{"compound": "CuPS3 (100)", "space_group": "P42/mnm", "system": "terminated by 2 S, with S beneath", "method": "r²SCAN", "mean tensile surface stress (τ11 + τ22)/2 [N/m]": 0.0}
{"compound": "TiCrC (10-10)", "space_group": "P-62m", "system": "Ti-terminated, with C beneath", "method": "r²SCAN", "mean tensile surface stress (τ11 + τ22)/2 [N/m]": 1.7}